Simulation summary

## ErSbO₄ (#2)
r2SCAN meta-GGA results
unit cell volume (Z = 4): 294.7 Å³

## InDySe₂ (#166)
MS0 results
unit cell volume (hexagonal axes, 12 atoms): 336.5 Å³